Calculated properties

rhombohedral Ti2MnZnO6 (#146) / r²SCAN+U / first-neighbor distance r(Ti–O): 1.87 angstrom / first-neighbor distance r(Zn–O): 2.03 angstrom / first-neighbor distance r(Mn–O): 2.10 angstrom
tetragonal Pd9Mn7 (#139) / r²SCAN, with independent particles / film k at 193 nm: 1.81 / film n at 193 nm: 1.07
tetragonal InMnAg2S4 (#82) / HSE / computed band gap in one spin channel: 2.82 eV
AgBO2 (I-42d) / HSE / computed band gap Eg: 2.9 eV
cubic Mn4MgS8 (#216) / r²SCAN / E_form: -0.9 eV/atom
monoclinic CoSr2N2 (#12) / r²SCAN / average partial charge on strontium by Bader partitioning: 1.40 e / average partial charge on cobalt by Bader partitioning: 0.48 e / average partial charge on nitrogen by Bader partitioning: -1.64 e
CaNi2O3(O2) (Pmmn), (021) surface, ending in 2 O over O, from the bulk band edges / HSE / surface EA: 4.8 eV
KAgC2N2 (R-3m) / HSE / computed direct gap Eg,dir: 4.786 eV